Sr$_2$VN$_3$ (strontium vanadium nitride) in C2/c, No. 15; r2SCAN meta-GGA; conduction-band effective mass: 0.89 m_0